Computed values

Q: What does perturbation theory (r2SCAN) give for B1 Ba3 O3 P1 [P6₃/mmc]?
A: The electronic permittivity, as AMSET was given it is 4.7.

Task: estimate the perturbation theory (r2SCAN) result for calcium magnesium copper arsenide (Ca₃Mg₂Cu₂As₄) [P-3m1].
Answer: electronic permittivity, as AMSET was given it 10.2